DFT results

At the r²SCAN level, InAu₆Mg (I4/mmm) shows a states at the Fermi level of 0.33 per eV per atom.
At the r²SCAN with HSE06 band edges level, Hf on AlGaSb2(001) (remark: this method failed a lab check: a barrier's change between two contacts on one III–V crystal; this method failed a lab check: a barrier's change between two nitrides or other such compounds on Si or Ge) shows an electron barrier of 0.501 eV.
At the r²SCAN and r²SCAN+rVV10 level, WZnO₄ (C2/c) shows a highest polar longitudinal frequency of 933 cm-1.
At the HSE level, CsMoSbO6 (Ima2) shows a theoretical band gap of 3.9 eV.
At the PET-MAD-S 1.6 (machine-learned potential) level, CsClF (I4/mmm) shows an elastic constant C44 of 6.45 GPa, a Poisson's ratio (Hill average) of 0.318, a longitudinal speed of sound in a polycrystal of 3.034 km/s, a transverse speed of sound in a polycrystal of 1.569 km/s and an elastic Debye temperature of 170.6 K.
At the r²SCAN+rVV10 level, NaSCN·2H2O (C2/c) shows an energy of formation of -0.8 eV per atom.
According to r²SCAN, ZrIBr (Pnnm) (treated as non-magnetic) has a volume of 30 Å³ per atom.
According to r²SCAN, SrNi2Ga3 (Cmcm) has a unscreened plasma energy of free electrons of 3.60 eV, a least unscreened plasma energy over polarisations of 3.37 eV, a lowest plasmon of 13.68 eV, a sunlight absorbed by an opaque piece of 45 %, a daylight through a 10 nm film of 30 % and a width of hyperbolic range of 0.00 eV.
At the r²SCAN level, V₃N₂ (R3̄c) shows a density of 6.18 g/cm³, an energy above competing phases of 47 meV/atom, a cohesive energy of 5.87 eV/atom and a states at Fermi level of 0.70 per eV per atom.
At the HSE level, IrTiP (F4̄3m) shows a theoretical band gap of 1.8 eV.
At the r²SCAN+rVV10 level, Hf₃Ge₂(100) on top of Ta₃I₇(001) shows a shortest distance across of 2.93 Å and an interface dipole of -1.34 eV.
According to r²SCAN+rVV10, amorphous In–Hf–O (28.6 at.% In, 9.5 at.% Hf and 61.9 at.% O) (remark: a learned potential made the glass) has a density of 7.56 g/cm³.